Q: What does DFT (r2SCAN) give for Au$_{3}$IrLa$_{2}$Ge$_{4}$ (space group P4mm, no. 99)?
A: The SC gap is 0.078 meV, the λ$_{L}$ is 55 nm, the coherence length is 1300 nm, the electronic heat capacity coefficient renormalised by electron-phonon coupling is 11 mJ/(K² mol of formula units), the density of states at the Fermi level for both spins is 0.32 per eV per atom and the ω$_{p}$ is 4.4 eV.

Q: What does HSE06 + SOC give for MoSBr (space group F-43m)?
A: The 900 K conductivity-to-relaxation-time ratio (undoped) is 0.00054 ×10¹⁸ per Ω m s.

Task: estimate the DFT (PBEsol) result for NbPb$_{2}$O$_{4}$ (space group I4/mmm, no. 139).
Answer: min. optical phonon freq. at Γ (imag. as negative) -32.13 cm⁻¹

Task: estimate the AK13 result for Sr2MnSnO6 (space group I4/m) (-1.2% biaxial strain in the (001) plane).
Answer: largest local magnetic moment (spin contribution) 2.889 Bohr magnetons

Q: What does optB88-vdW give for CdI2-type germanium diiodide?
A: The formation enthalpy is -0.36 eV/atom.
When it is measured, the formation enthalpy is -92 kJ/mol (298 K).

Task: estimate the DFT (PBEsol) result for Pd$_{3}$LaSi (space group P4mm, no. 99).
Answer: mean density of states in a window of roughly ±0.2 eV centred on E$_{F}$ 0.582 states/eV per atom, G$_{H}$ 42.19 GPa, Young's modulus E in the Hill approximation 114.3 GPa, single-crystal elastic constant C11 177.6 GPa, single-crystal elastic constant C12 78.78 GPa and single-crystal elastic constant C13 123.5 GPa

Task: estimate the DFT (r2SCAN) result for TaRhBa$_{2}$O$_{6}$ (space group P6$_{3}$/mmc, no. 194).
Answer: rms displacement of Ba along c at 298 K 0.086 angstrom, u$_{rms}$,⊥c(Ba, 298 K) 0.078 angstrom, rms displacement of Rh along c at 298 K 0.050 angstrom, u$_{rms}$,⊥c(Rh, 298 K) 0.053 angstrom, rms displacement of Ta along c at 298 K 0.052 angstrom and u$_{rms}$,⊥c(Ta, 298 K) 0.053 angstrom

Task: estimate the DFT (r2SCAN) result for Ga$_{3}$Rh$_{4}$Hf (space group P4/mmm, no. 123).
Answer: imaginary part of the dielectric constant due to interband transitions at 0.5 eV 48, imaginary part of the dielectric constant due to interband transitions at 0.75 eV 19, imaginary part of the dielectric constant due to interband transitions at 1 eV 18, imaginary part of the dielectric constant due to interband transitions at 1.25 eV 16, imaginary part of the dielectric constant due to interband transitions at 1.5 eV 14 and imaginary part of the dielectric constant due to interband transitions at 2 eV 16

Task: estimate the r2SCAN+rVV10 result for Zr$_{3}$Cs$_{4}$Se$_{14}$ (space group C2/c, no. 15).
Answer: effective mass of electrons 1.50 m₀

Q: What does DFT (r2SCAN) give for TlY$_{2}$LiO (space group P4/mmm, no. 123)?
A: The magnetic moment per atom is 0.00 μB per atom.

Task: estimate the DFT (r2SCAN) result for Rh$_{4}$MgSi$_{6}$ (space group I$\bar{4}$2m, no. 121).
Answer: compression modulus 167 GPa

Q: What does r2SCAN+rVV10 and r2SCAN give for CsSnS3 (space group P-1)?
A: The conduction-band Fröhlich electron–phonon coupling constant is 2.32, the stabilisation energy of the electron polaron is 57 meV, the effective mass of the electron polaron is 1.4 m₀ and the mean longitudinal optical phonon energy is 24 meV.

Q: What does hybrid DFT (HSE06) give for the (110) surface plane of cesium peroxide (space group Cmce, no. 64) (13.3 Å thick film)?
A: The theoretical VBM–CBM gap is 1.95 eV.

Q: What does DFT (r2SCAN) give for GaInSc$_{4}$O (space group Cmcm, no. 63)?
A: The imaginary part of the dielectric constant due to interband transitions at 3 eV is 12 and the imaginary part of the dielectric constant due to interband transitions at 5 eV is 7.7.

Task: estimate the DFT (PBEsol) result for the (103) surface plane of Th$_{2}$CrN$_{4}$ (space group I4/mmm, no. 139) (spin-unpolarized).
Answer: surface energy σ 1.64 J/m^2

Q: What does Boltzmann equation in r2SCAN, with Yb's mass set to 40 give for BaYbFe6Pt2Sb24 (space group R-3) (temperature: 300, mass of: Yb, mass: 40.0)?
A: The Tr(κ$_{ph}$)/3 at T = 300 K from the phonon Boltzmann equation at the r2SCAN level, with one atomic species assigned a different mass is 1.22 W/mK, the largest eigenvalue of κ$_{lat}$ (r2SCAN, phonon BTE, T = 300 K, one element's mass altered) is 1.30 W/mK, the lowest directional κ$_{L}$ at 300 K (r2SCAN, phonon BTE, mass of one element altered) is 1.18 W/mK, the κ$_{L}$,max/κ$_{L}$,min at 300 K (r²SCAN, BTE, mass of one element modified) is 1.10, the mean phonon thermal conductivity of the isotopically pure crystal at 300 K from the Boltzmann transport equation in r2SCAN, with the mass of one element altered is 1.23 W/mK and the average frequency-normalised phonon broadening at 300 K from Boltzmann transport in r2SCAN with a modified mass for one element is 2.18 %.